Computed values

r2SCAN run on Ir5Zn2AlB2 (P4/mbm) finished: elastic stiffness constant C11 = 391 GPa, elastic stiffness constant C12 = 195 GPa, elastic stiffness constant C13 = 154 GPa, elastic stiffness constant C33 = 509 GPa, elastic stiffness constant C44 = 98.6 GPa, elastic stiffness constant C66 = 109 GPa
r2SCAN+U run on CoAl3O6 (R3) finished: elastic stiffness constant C15 = -18.0 GPa
r2SCAN+rVV10 run on Bi2SbSe3 (P-3m1) finished: elastic stiffness constant C11 = 85.8 GPa, elastic stiffness constant C12 = 25.3 GPa, elastic stiffness constant C13 = 22.9 GPa, elastic stiffness constant C33 = 33.0 GPa, elastic stiffness constant C44 = 21.3 GPa, elastic stiffness constant C14 = 11.7 GPa
r2SCAN run on CoPt2Zn (P4/mmm) finished: elastic stiffness constant C11 = 375 GPa, elastic stiffness constant C12 = 102 GPa, elastic stiffness constant C13 = 167 GPa, elastic stiffness constant C33 = 277 GPa, elastic stiffness constant C44 = 97.5 GPa, elastic stiffness constant C66 = 61.1 GPa
r2SCAN+U run on CuCoV2O7 (P1) finished: elastic stiffness constant C44 = 28.9 GPa, elastic stiffness constant C55 = 45.7 GPa, elastic stiffness constant C66 = 42.5 GPa, elastic stiffness constant C14 = -6.6 GPa, elastic stiffness constant C15 = 14.7 GPa, elastic stiffness constant C16 = 13.9 GPa
r2SCAN run on CoIr2 (Cm) finished: elastic stiffness constant C44 = 159 GPa, elastic stiffness constant C55 = 159 GPa, elastic stiffness constant C66 = 137 GPa, elastic stiffness constant C15 = -31.6 GPa, elastic stiffness constant C25 = 7.7 GPa, elastic stiffness constant C35 = 19.0 GPa
r2SCAN run on MgAgZn3 (P21/m) finished: elastic stiffness constant C46 = -20.7 GPa
r2SCAN+rVV10 run on patrónite (VS4) finished: elastic stiffness constant C44 = 6.5 GPa, elastic stiffness constant C55 = 25.3 GPa, elastic stiffness constant C66 = 7.6 GPa, elastic stiffness constant C15 = 32.4 GPa, elastic stiffness constant C25 = 0.1 GPa, elastic stiffness constant C35 = 8.0 GPa
r2SCAN run on RuAs (Pnma) finished: elastic stiffness constant C11 = 344 GPa, elastic stiffness constant C12 = 130 GPa, elastic stiffness constant C13 = 138 GPa, elastic stiffness constant C22 = 250 GPa, elastic stiffness constant C23 = 142 GPa, elastic stiffness constant C33 = 294 GPa
r2SCAN run on MgZr3Ti2 (P4/mmm) finished: elastic stiffness constant C11 = 156 GPa, elastic stiffness constant C12 = 38.3 GPa, elastic stiffness constant C13 = 54.5 GPa, elastic stiffness constant C33 = 132 GPa, elastic stiffness constant C44 = 51.5 GPa, elastic stiffness constant C66 = 23.6 GPa
r2SCAN run on Zr12Zn3In (P4/mmm) finished: elastic stiffness constant C11 = 145 GPa, elastic stiffness constant C12 = 74.7 GPa, elastic stiffness constant C13 = 74.3 GPa, elastic stiffness constant C33 = 144 GPa, elastic stiffness constant C44 = 63.1 GPa, elastic stiffness constant C66 = 64.4 GPa
r2SCAN+U run on CaMoO3 (P21/c) finished: elastic stiffness constant C11 = 358 GPa, elastic stiffness constant C12 = 91.7 GPa, elastic stiffness constant C13 = 98.5 GPa, elastic stiffness constant C22 = 257 GPa, elastic stiffness constant C23 = 161 GPa, elastic stiffness constant C33 = 300 GPa
r2SCAN+rVV10 run on C2H8N4O4Se (P-1) finished: elastic stiffness constant C44 = 11.9 GPa, elastic stiffness constant C55 = 16.3 GPa, elastic stiffness constant C66 = 6.3 GPa, elastic stiffness constant C14 = -14.1 GPa, elastic stiffness constant C15 = -6.2 GPa, elastic stiffness constant C16 = 2.1 GPa
r2SCAN run on MgGa2SnN4 (I-42m) finished: elastic stiffness constant C11 = 221 GPa, elastic stiffness constant C12 = 132 GPa, elastic stiffness constant C13 = 132 GPa, elastic stiffness constant C33 = 235 GPa, elastic stiffness constant C44 = 123 GPa, elastic stiffness constant C66 = 127 GPa
r2SCAN run on Ni3AgN (Pm-3m) finished: elastic stiffness constant C11 = 328 GPa, elastic stiffness constant C12 = 147 GPa, elastic stiffness constant C44 = 66.6 GPa
r2SCAN run on Ta2NiB2 (Immm) finished: elastic stiffness constant C11 = 513 GPa, elastic stiffness constant C12 = 165 GPa, elastic stiffness constant C13 = 194 GPa, elastic stiffness constant C22 = 532 GPa, elastic stiffness constant C23 = 148 GPa, elastic stiffness constant C33 = 542 GPa